DFT results

compound, space group, observed, method, remark, result
non-crystalline Hf0.58La0.34Sr0.08O1.75, -, -, r²SCAN+rVV10, a learned potential made the glass, density (d) 7.794 g/cc; Young's modulus E 105.397 GPa; average cation coordination 6.505; bond length averaged over all bonds 2.284 angstrom; energy of formation ΔEf -3.728 eV per atom
epsilon-TiH2, "I4/mmm, tetragonal", density = 3.9 g/cm³ (tetragonal); TiH2 (phase not stated): cohesive energy = 3.59 eV per atom, r²SCAN, -, theoretical density 3.89 g/cc; E_hull (compound itself excluded from the hull) -58 meV/atom; atomisation energy per atom 3.66 eV per atom; density of states at the Fermi energy 0.29 per eV per atom
BaTiP2O8, "P-3m1, trigonal", -, r²SCAN, -, theoretical density 3.68 g/cc; atomisation energy per atom 5.97 eV per atom
AlCu3Ca2Ge4, "C222, orthorhombic", -, r²SCAN, -, theoretical density 5.50 g/cc; E_hull (compound itself excluded from the hull) 2 meV/atom; atomisation energy per atom 3.93 eV per atom; density of states at the Fermi energy 0.20 per eV per atom
CsCl-type IrZr, -, -, r²SCAN, elastically unstable, theoretical density 13.2 g/cc
amorphous Ge26S58Te16, -, -, r²SCAN+rVV10, a learned potential made the glass, density (d) 3.276 g/cc; Young's modulus E 15.844 GPa; ⟨CN⟩ 2.537; bond length averaged over all bonds 2.300 angstrom; energy of formation ΔEf -0.205 eV per atom
Ta5Co24, I-43m, -, r²SCAN, -, theoretical density 11.21 g/cc; atomisation energy per atom 5.32 eV per atom; density of states at the Fermi energy 0.81 per eV per atom
Th3C2Cl, "P63/mmc, hexagonal", -, r²SCAN, -, theoretical density 9.79 g/cc; E_hull (compound itself excluded from the hull) 3 meV/atom; atomisation energy per atom 6.62 eV per atom; density of states at the Fermi energy 0.59 per eV per atom